1. wurtzite-derived magnesium germanium nitride: r²SCAN specific heat c at T = 300 K 0.551 kJ/(kg K)